DFT results

Calculations on Mo (P6/mmm) with SevenNet-0 (machine-learned potential) yield a cell volume V (3 atoms) of 48.15 Å³ and a volume per atom of 16.05 Å³. With r2SCAN+D4, we obtain for LaSiC6 (P-1, No. 2) a conventional cell volume (Z = 10) of 979.2 Å³ and a volume per atom of 12.24 Å³.